Calculated properties

lanthanum oxyfluoride (F4̄3m) by r2SCAN => unit cell volume 189.2 Å³, number of atoms in the cell 12, volume per atom 15.77 Å³
TiSi₃O₈ (C2) by MACE-MPA-0 (machine-learned potential) => unit cell volume 399.9 Å³, number of formula units Z 2, volume per atom 16.66 Å³
MgYAu₂ (P6₃/mmc) by OFR2 => unit cell volume 164.3 Å³, number of formula units Z 2
PtPd₆Hg (P4/mmm) by PBEsol => unit cell volume 121.5 Å³, number of atoms in the cell 8
YAlOSe₂ (P4/nmm) by HISS+SOC => unit cell volume (Z = 2) 189.9 Å³
Sn₇C (P4̄3m) by LDA => unit cell volume 227.8 Å³, number of atoms in the cell 8
α-copper(II) orthovanadate by r2SCAN+U => unit cell volume (13 atoms) 155.2 Å³
water (C222₁) by rev-vdW-DF2 => unit cell volume 205.7 Å³, number of formula units Z 8
PbOs₂O₆ (Amm2) by r2SCAN => unit cell volume 239.8 Å³, number of atoms in the cell 18
Cu₂CdHfSe₄ (I4̄2m) by MACE-MPA-0 (machine-learned potential) => unit cell volume (16 atoms) 402.7 Å³
TiFeSi (Pnma) by MACE-MPA-0 (machine-learned potential) => unit cell volume (12 atoms) 158.9 Å³
Ag₂TeCl₆ (R3̄) by rev-vdW-DF2 => unit cell volume (hexagonal axes) 686.2 Å³, number of atoms in the cell 27